r2SCAN run on BaAl4 (space group No. 139) finished: spectral width of the hyperbolic region = 0.12 eV, C* (CIE L*C*h) = 3, CIELAB L* = 83, red–green coordinate a* = 0.00, colour coordinate b* = -3, minimum plasma energy over polarizations = 2.27 eV
PBEsol run on TiVGaC (space group P-6m2) finished: electron-phonon resistivity at 300 K along the direction of highest conductivity = 30.46 μΩ-cm, resistivity anisotropy ρ_max/ρ_min = 1.80, phonon-limited electrical resistivity at 77 K from the Ziman formula = 3.76 μΩ-cm, phonon-limited temperature coefficient of resistivity α (300 K) = 0.41 % per K, τ_Drude(300 K) = 16.4 fs, DFT-PBEsol intraband plasma frequency = 2.89 eV